Formula  Symmetry  Functional  Result
TaCuAg$_2$Te$_4$  P$\bar{4}$2m, No. 111  r2SCAN+rVV10 and r2SCAN  mean longitudinal optical phonon energy 14 meV
LaRu2PN  Cmcm  DFT-r2SCAN  EFG V$_{zz}$ (La) -3.60 ×10²¹ V/m²; electric field gradient asymmetry η at the lanthanum nucleus 0.47; La quadrupolar coupling constant C$_Q$ (absolute value) 17.9 MHz; highest La NQR frequency 3.75 MHz; EFG V$_{zz}$ (Ru) 5.45 ×10²¹ V/m²; electric field gradient asymmetry η at the ruthenium nucleus 0.71
MoCaLi$_2$Cl$_8$  P$\bar{1}$, No. 2  r2SCAN+U+rVV10  magnetic moment per atom 0.00 μ_B/atom
AlInSr  C2/m, No. 12  DFT-r2SCAN  real permittivity ε′ at 633 nm 6.6; Im(ε) at 633 nm 30